Computed values

When CoP3 (cobalt triphosphide) (space group Im-3) is calculated with AM05, the unit cell volume is 443.8 Å³ and the number of atoms in the cell is 32. We ran r2SCAN+U on zincochromite (zinc chromite) and found that its unit cell volume (56 atoms) is 577.9 Å³.